Calculated properties

crystal, space group, case, functional, remark, result, measured
Eu2TlS3, P-3m1, -, r2SCAN+rVV10, -, energy above the convex hull 0.0 meV per atom; E_coh per atom 4.58 eV atom⁻¹; density of states at the Fermi level 1.16 per eV per atom; bare linear specific-heat coefficient γ_b 16.38 mJ/(mol K²); calculated density 6.31 g/cm3; ΔE_f with SOC -1.842 eV atom⁻¹, -
PdAu2Zn5, I4/mmm, -, r²SCAN, -, energy above the convex hull 39 meV per atom; E_coh per atom 2.55 eV atom⁻¹; density of states at the Fermi level 0.21 per eV per atom; bare linear specific-heat coefficient γ_b 3.92 mJ/(mol K²); calculated density 11.6 g/cm3; ΔE_f with SOC -0.270 eV atom⁻¹, -
Zr6PdCl15, Im-3m, -, r2SCAN+rVV10, -, energy above the convex hull 47 meV per atom; E_coh per atom 4.70 eV atom⁻¹; density of states at the Fermi level 0.46 per eV per atom; bare linear specific-heat coefficient γ_b 24.0 mJ/(mol K²); calculated density 3.61 g/cm3, -
FeCd2GeO4, P1, -, r2SCAN+U, -, vibrational entropy at 50 K 27.2 J/(mol K); vibrational entropy at 100 K 76.0 J/(mol K); vibrational entropy at 200 K 158.4 J/(mol K); vibrational entropy at 298 K 220.0 J/(mol K); vibrational entropy at 600 K 345.6 J/(mol K); vibrational entropy at 1000 K 444.0 J/(mol K), -
BaSrHfZrO6, P21, -, r²SCAN, -, molar heat capacity at constant volume at 50 K 47 J/(mol K); molar heat capacity at constant volume at 100 K 108 J/(mol K); molar heat capacity at constant volume at 200 K 176 J/(mol K); molar heat capacity at constant volume at 298 K 207 J/(mol K); molar heat capacity at constant volume at 600 K 236 J/(mol K); molar heat capacity at constant volume at 1000 K 244 J/(mol K), -
Si42Ge27Te31 glass, -, -, r2SCAN+rVV10, a learned potential made the glass, phonon entropy S_ph (T = 300 K) 4.05 k_B per atom; zero-point energy 38.1 meV per atom, -
Cs3Sb2, C2/c, -, r2SCAN+rVV10, -, energy above the convex hull 21 meV per atom; E_coh per atom 2.19 eV atom⁻¹; density of states at the Fermi level 0.62 per eV per atom; bare linear specific-heat coefficient γ_b 7.30 mJ/(mol K²); calculated density 4.44 g/cm3; ΔE_f with SOC -0.610 eV atom⁻¹, -
V3Si2C2N3, R3m, -, PBEsol+DMFT, -, γ 27.84 mJ/(mol K²), -
IrRh3Ni4, C2/m, -, r²SCAN, -, energy above the convex hull 62 meV per atom; E_coh per atom 5.21 eV atom⁻¹; density of states at the Fermi level 1.13 per eV per atom; bare linear specific-heat coefficient γ_b 21.36 mJ/(mol K²); calculated density 12.21 g/cm3; ΔE_f with SOC 0.047 eV atom⁻¹, -
Ga2Zn5Mn4, P2/m, -, r²SCAN, -, energy above the convex hull 64 meV per atom; E_coh per atom 2.45 eV atom⁻¹; density of states at the Fermi level 0.48 per eV per atom; bare linear specific-heat coefficient γ_b 12.4 mJ/(mol K²); calculated density 7.08 g/cm3, -
AlSrH5, Pbcm, -, r²SCAN, -, molar heat capacity at constant volume at 50 K 16.1 J/(mol K); molar heat capacity at constant volume at 100 K 32.9 J/(mol K); molar heat capacity at constant volume at 200 K 56.0 J/(mol K); molar heat capacity at constant volume at 298 K 77.0 J/(mol K); molar heat capacity at constant volume at 600 K 125.3 J/(mol K); molar heat capacity at constant volume at 1000 K 151.9 J/(mol K), -
CuSrBaGe3, Fmmm, -, r²SCAN, -, energy above the convex hull 0.0 meV per atom; E_coh per atom 3.84 eV atom⁻¹; density of states at the Fermi level 0.15 per eV per atom; bare linear specific-heat coefficient γ_b 2.10 mJ/(mol K²); calculated density 5.52 g/cm3, -
NbO2, P21/c, -, "r2SCAN, quasi-harmonic to first order, at constant pressure, with the electrons' part, if any", -, constant-pressure heat capacity C_p at 300 K computed with the r2SCAN functional 57.3 J/(mol K), NbO2 (I41/a): heat capacity 13.74 cal/(mol K) (298 K)
InAuSrBa, Amm2, -, r²SCAN, -, energy above the convex hull 100 meV per atom; E_coh per atom 3.01 eV atom⁻¹; density of states at the Fermi level 0.75 per eV per atom; bare linear specific-heat coefficient γ_b 7.08 mJ/(mol K²); calculated density 6.28 g/cm3; ΔE_f with SOC -0.608 eV atom⁻¹, -
BeZnSe2, Pna21, -, r²SCAN, -, vibrational entropy at 50 K 11.2 J/(mol K); vibrational entropy at 100 K 36.8 J/(mol K); vibrational entropy at 200 K 81.6 J/(mol K); vibrational entropy at 298 K 114.4 J/(mol K); vibrational entropy at 600 K 179.2 J/(mol K); vibrational entropy at 1000 K 229.2 J/(mol K), -
In3PtIr2Y3, P-62m, -, r²SCAN, -, energy above the convex hull 6 meV per atom; E_coh per atom 5.29 eV atom⁻¹; density of states at the Fermi level 0.57 per eV per atom; bare linear specific-heat coefficient γ_b 12.15 mJ/(mol K²); calculated density 10.29 g/cm3; ΔE_f with SOC -0.890 eV atom⁻¹, -
Au2NiSn, P4/mmm, -, PBEsol+DMFT, -, γ 7.188 mJ/(mol K²), -
Zn3Pd2Sc2, C2/m, -, r²SCAN, -, energy above the convex hull 14 meV per atom; E_coh per atom 3.59 eV atom⁻¹; density of states at the Fermi level 0.53 per eV per atom; bare linear specific-heat coefficient γ_b 8.82 mJ/(mol K²); calculated density 7.07 g/cm3, -
Cm2PN4, Pnma, -, r²SCAN, -, energy above the convex hull 0.0 meV per atom; E_coh per atom 5.52 eV atom⁻¹; density of states at the Fermi level 0.31 per eV per atom; bare linear specific-heat coefficient γ_b 0.89 ×10⁻⁴ k_B/K per atom; calculated density 10.78 g/cm3; net magnetisation 13 μB per formula unit, -
Al9Fe2Mg, P6/mmm, -, r²SCAN, -, energy above the convex hull 60 meV per atom; E_coh per atom 3.71 eV atom⁻¹; density of states at the Fermi level 0.31 per eV per atom; bare linear specific-heat coefficient γ_b 8.6 mJ/(mol K²); calculated density 3.28 g/cm3, -
ThSe2, Pnma, -, r2SCAN+rVV10, -, molar heat capacity at constant volume at 50 K 31.5 J/(mol K); molar heat capacity at constant volume at 100 K 56.7 J/(mol K); molar heat capacity at constant volume at 200 K 69.3 J/(mol K); molar heat capacity at constant volume at 298 K 72.3 J/(mol K); molar heat capacity at constant volume at 600 K 74.1 J/(mol K); molar heat capacity at constant volume at 1000 K 74.7 J/(mol K), -
GaMgBaNaSe4, I-4, -, "r2SCAN, harmonic", -, "ratio of upper to lower edge energy of the lowest-energy phonon gap with the r2SCAN meta-GGA (taken as 1 if gapless) 1.1; zero-point energy E_ZP from r2SCAN phonons 27.1 meV per atom; lattice vibrational entropy (r2SCAN, T = 298 K) 309.6 J/(mol K)", -
Ti2Mn3Li3O10, P-1, -, "a learned potential, harmonic, on a structure that the potential relaxed and DFT didn't", -, "ω_upper/ω_lower of the lowest phonon gap (MLIP, 1 if none) 1; vibrational zero-point energy calculated with a machine learning force field 72.3 meV per atom; MLIP vibrational entropy S_vib at 298 K 295 J/(mol K)", -
CuFe2As2O10H2, P-1, -, r2SCAN+U, -, vibrational entropy at 50 K 17 J/(mol K); vibrational entropy at 100 K 68 J/(mol K); vibrational entropy at 200 K 184 J/(mol K); vibrational entropy at 298 K 286 J/(mol K); vibrational entropy at 600 K 517 J/(mol K); vibrational entropy at 1000 K 712 J/(mol K), -
Y2Ag2Zn15, R-3m, -, r²SCAN, -, energy above the convex hull 0.0 meV per atom; E_coh per atom 2.17 eV atom⁻¹; density of states at the Fermi level 0.34 per eV per atom; bare linear specific-heat coefficient γ_b 15.4 mJ/(mol K²); calculated density 7.59 g/cm3, -
BiAg2Sc, P4/mmm, -, r²SCAN, -, energy above the convex hull 154 meV per atom; E_coh per atom 3.28 eV atom⁻¹; density of states at the Fermi level 0.28 per eV per atom; bare linear specific-heat coefficient γ_b 2.64 mJ/(mol K²); calculated density 9.18 g/cm3; ΔE_f with SOC -0.250 eV atom⁻¹, -
Al4Ba3O9, P-1, -, r²SCAN, -, vibrational entropy at 50 K 34 J/(mol K); vibrational entropy at 100 K 99 J/(mol K); vibrational entropy at 200 K 224 J/(mol K); vibrational entropy at 298 K 328 J/(mol K); vibrational entropy at 600 K 560 J/(mol K); vibrational entropy at 1000 K 752 J/(mol K), -
Al2Y6Sb, Immm, -, r²SCAN, -, energy above the convex hull 85 meV per atom; E_coh per atom 4.31 eV atom⁻¹; density of states at the Fermi level 0.67 per eV per atom; bare linear specific-heat coefficient γ_b 14.22 mJ/(mol K²); calculated density 4.63 g/cm3; ΔE_f with SOC -0.479 eV atom⁻¹, -
amorphous Zr50N35Ta10B5, -, -, r²SCAN, a learned potential made the glass; some cells are partly ordered, density of states at the Fermi level 0.44 per eV per atom; γ_band 1.2 ×10⁻⁴ k_B/K per atom, -
Pt2SrAs2, P21/c, element: Sr, "a learned potential, harmonic, at constant volume, without any electrons' part, on a structure that the potential relaxed and DFT didn't", -, MLIP harmonic C_V(298 K) 120.0 J/(mol K), -
V4Ti2O9, P-3c1, -, r2SCAN+U, -, vibrational entropy at 50 K 4 J/(mol K); vibrational entropy at 100 K 34 J/(mol K); vibrational entropy at 200 K 135 J/(mol K); vibrational entropy at 298 K 234 J/(mol K); vibrational entropy at 600 K 456 J/(mol K); vibrational entropy at 1000 K 639 J/(mol K), -
LiV4O10, P1, -, "harmonic phonons (r2SCAN+U, with PBEsol+U's Born charges)", -, "lattice vibrational entropy at 298 K from r²SCAN+U harmonic phonons 284 J/(mol K); r2SCAN+U harmonic constant-volume heat capacity at 298 K 268 J/(mol K); lowest phonon frequency at cell-doubling wave vectors (r2SCAN+U, negative if imaginary) 30 1/cm; first phononic bandgap edge ratio f_upper/f_lower from r2SCAN+U (1 when there is no gap) 1.03; r2SCAN+U wavenumber of the highest optical mode at Γ excluding the non-analytical term 1047 1/cm; frequency of the most unstable phonon mode from r²SCAN+U (negative, or 0 if all modes are stable) 0 1/cm", -